Calculated properties

Calculations on the HfSi(210)–Zn(0001) interface with r²SCAN+rVV10 yield a work of separation of 1.67 J/m², a work of adhesion (at most twice the metal's surface energy) of 1.15 J/m², a contact angle of 0 degrees and a spacing of 1.98 Å.
Calculations on Mg(Al) in orthorhombic AgAlO₂ (in equilibrium with the phases into which the crystal would decompose) with r²SCAN with HSE06 band edges (remark: further charges may be stable) yield a formation energy with Fermi level at valence band top (charge 0) of 1.48 eV and a formation energy with Fermi level at valence band top (charge -1) of 2.78 eV.
Calculations on intermetallic ZrTi₅Zn₄ (space group P4/mmm, no. 123) with r²SCAN yield a volume of 16.3 Å³ per atom.
With r²SCAN+rVV10, we obtain for AgIn4AlTe8 (space group P-42m) (at 600 K) a frequency below which heat is carried in 100 nm grains (50%) of 28 cm-1 and a frequency below which heat is carried in 100 nm grains (90%) of 56 cm-1.
Calculations on P₂Te₂O₉ (space group Cc, no. 9) with r²SCAN (remark: signs depend on the cell's orientation) yield an electrons' part of the Pockels coefficient (r33) of 0.77 pm/V, an electrons' part of the Pockels coefficient (r51) of 0.02 pm/V, an electrons' part of the Pockels coefficient (r62) of -0.29 pm/V, an electrons' part of the Pockels coefficient (r31) of 0.02 pm/V, an electrons' part of the Pockels coefficient (r21) of -0.31 pm/V and an electrons' part of the Pockels coefficient (r23) of 0.23 pm/V.
Calculations on the nickel aluminum germanide Ni₅Al₄Ge (space group P4/mmm, no. 123) with PBEsol yield an energy of formation of -0.57 eV per atom.
Calculations on the scandium iridium oxide ScIrO₄ (space group P2₁/c, no. 14) with r²SCAN yield an electrons per atom (filled shells, Sc 3d) of 1.1, a band centre from the valence band top (filled shells, Sc 3d) of -3.77 eV, an electrons per atom (filled shells, Ir 5d) of 6.4, a band centre from the valence band top (filled shells, Ir 5d) of -4.15 eV, an electrons per atom (filled shells, O 2p) of 4.9 and a band centre from the valence band top (filled shells, O 2p) of -3.81 eV.
Calculations on SrAg4Au2 (space group Cmmm) with r²SCAN yield a states at Fermi level with spin-orbit coupling of 0.33 per eV per atom.
With r²SCAN+rVV10 with HSE06 band edges, we obtain for Te on Cd's site in Cd3Te2Se (space group Cc) (site 4a at 0.0 0.24 0.52) a zero phonon line (electron capture at charge +1) of 0.84 eV, a relaxation energy (electron capture at charge +1) of 0.35 eV, a mean phonon energy (electron capture at charge +1) of 15 meV, a lower bound on the Huang Rhys factor (electron capture at charge +1) of 24.0, a classical barrier to nonradiative capture (electron capture at charge +1) of 0.17 eV and an emission peak if radiative (electron capture at charge +1) of 0.49 eV.
With r²SCAN, we obtain for the rubidium rhenium oxide Rb₃ReO₅ (space group P-1, no. 2) a bulk modulus of 24 GPa.
Calculations on TlBa₆Zr₆TaO₂₁ (space group R-3, no. 148) with r²SCAN yield a density of 6.78 g/cm³, an energy above competing phases of -4 meV/atom and a cohesive energy of 6.76 eV/atom.
Calculations on Oᵢ in calcium titanium oxide Ca₂Ti₃O₈ (space group C2/m, no. 12) (in the growth that favours it most) with r²SCAN with HSE06 band edges (remark: further charges may be stable) yield a formation energy with Fermi level in mid gap of 2.11 eV.
With r²SCAN with spin–orbit coupling, we obtain for free holes in chalcopyrite CuInSe₂ (remark: The undoped crystal's own electrons and holes change the coefficient by 10 μV/K or more up to 10¹⁹ per cm³ at 300 K, up to 10²⁰ at 600 K and up to 10²⁰ at 900 K, and the second set's often at heavier doping and lower temperature too. Those values, of which some even have their sign reversed, hang on the gap, and on giving electrons and holes the same relaxation time. r2SCAN can close a real gap) a Seebeck coefficient at 600 K (doping 1e+18 per cm³) of -57 μV/K, a Seebeck coefficient at 600 K (doping 1e+19 per cm³) of 49 μV/K, a Seebeck coefficient at 600 K (doping 1e+20 per cm³) of 252 μV/K and a Seebeck coefficient at 600 K (doping 1e+21 per cm³) of 122 μV/K.
Calculations on melt-quenched amorphous Si₀.₈₃Ca₀.₁₇O₁.₆₉₆N₀.₀₈₉ with r²SCAN+rVV10 (remark: a learned potential made the glass) yield a harmonic heat capacity (100 K) of 0.270 J/(g K), a harmonic heat capacity (150 K) of 0.419 J/(g K), a harmonic heat capacity (200 K) of 0.543 J/(g K), a harmonic heat capacity (250 K) of 0.645 J/(g K), a harmonic heat capacity (300 K) of 0.730 J/(g K) and a harmonic heat capacity (400 K) of 0.859 J/(g K).
Calculations on the calcium platinum hydride Ca₂PtH₄ (space group Pmmn, no. 59) with r²SCAN with spin–orbit coupling yield a r2SCAN gap with the coupling of 1.18 eV.
Calculations on the (010) surface of manganese niobium oxide Mn₂Nb₂O₇ (space group C2/m, no. 12) (top layer Mn, then 2 O, from the bulk band edges) with HSE06 yield a surface ionization energy of 6.60 eV.